Calculated properties

* CGaNb3 in Pm-3m: r²SCAN shear modulus 7 GPa, Young's modulus of elasticity 20 GPa
* GaMg5Rh6 in Immm: r²SCAN shear modulus 72.3 GPa, Young's modulus of elasticity 185 GPa, Poisson coefficient 0.28, density 7.73 g/cm3, hydrostatic bulk modulus 139 GPa, elastic anisotropy (universal index) 0.13
* Th3Si2 in P4/mbm: r²SCAN shear modulus 52 GPa, Young's modulus of elasticity 132 GPa
* F8Na2U in I4/mmm: r²SCAN shear modulus 12 GPa, Young's modulus of elasticity 32 GPa
* Al3IrNiPtZr3 in P-6: r²SCAN shear modulus 67.7 GPa, Young's modulus of elasticity 178 GPa, Poisson coefficient 0.32, density 8.70 g/cm3, hydrostatic bulk modulus 163 GPa, elastic anisotropy (universal index) 1.6
* Ru5Al4Ge in P4/mmm: r²SCAN shear modulus 109 GPa, Young's modulus of elasticity 282 GPa, Poisson coefficient 0.29, density 8.57 g/cm3, hydrostatic bulk modulus 223 GPa, elastic anisotropy (universal index) 0.02
* AuFeMn2N in P4/mmm: r²SCAN shear modulus 74.9 GPa, Young's modulus of elasticity 195 GPa, Poisson coefficient 0.30, density 10 g/cm3, hydrostatic bulk modulus 164 GPa, elastic anisotropy (universal index) 0.43
* Au6Sn2Sb in C2/m: r²SCAN shear modulus 12.3 GPa, Young's modulus of elasticity 35.3 GPa, Poisson coefficient 0.43, density 13.8 g/cm3, hydrostatic bulk modulus 80.7 GPa, elastic anisotropy (universal index) 1.6
* AlGd3NiS7 in P6_3: r²SCAN shear modulus 36.6 GPa, Young's modulus of elasticity 92.7 GPa, Poisson coefficient 0.27, density 5.22 g/cm3, hydrostatic bulk modulus 66.0 GPa, elastic anisotropy (universal index) 0.10
* MnNb2Si2 in C2/m: r²SCAN shear modulus 110 GPa, Young's modulus of elasticity 274 GPa, Poisson coefficient 0.25, density 6.70 g/cm3, hydrostatic bulk modulus 182 GPa, elastic anisotropy (universal index) 0.24
* La2OY2 in P4/mmm: r2SCAN+rVV10 shear modulus 38.5 GPa, Young's modulus of elasticity 94.0 GPa, Poisson coefficient 0.22, density 5.91 g/cm3, hydrostatic bulk modulus 54.3 GPa, elastic anisotropy (universal index) 0.40
* O9Ru3Sr in P2_1/m: r²SCAN shear modulus 84.6 GPa, Young's modulus of elasticity 208 GPa, Poisson coefficient 0.23, density 5.60 g/cm3, hydrostatic bulk modulus 126 GPa, elastic anisotropy (universal index) 0.74
* La2CoTiO6 in P21/c: r2SCAN+U shear modulus 74.3 GPa, Young's modulus of elasticity 194 GPa, Poisson coefficient 0.30, density 6.45 g/cm3, hydrostatic bulk modulus 164 GPa, elastic anisotropy (universal index) 0.15
* zinc(II) oxide in I4cm: r²SCAN shear modulus 34.8 GPa, Young's modulus of elasticity 96.0 GPa, Poisson coefficient 0.38, density 5.11 g/cm3, hydrostatic bulk modulus 132 GPa, elastic anisotropy (universal index) 1.8; vs experiment: ZnO (P63mc): Poisson's ratio 0.351 (ceramic, 298 K, 0.5% porosity), density 5.61 g/cm³ (bulk); ZnO (wurtzite, P63mc): Young's modulus 126 GPa (single crystal, average computed from measured stiffnesses), bulk modulus 139 GPa (low-temperature limit); ZnO (zincite, P63mc): shear modulus 46.3 GPa (298 K, isotropic average, constant electric field)
* Cr2O8Sr3 in R-3m: r²SCAN shear modulus 37 GPa, Young's modulus of elasticity 99 GPa
* GdZn12 in I4/mmm: r²SCAN shear modulus 62.8 GPa, Young's modulus of elasticity 154 GPa, Poisson coefficient 0.23, density 7.93 g/cm3, hydrostatic bulk modulus 94.1 GPa, elastic anisotropy (universal index) 0.15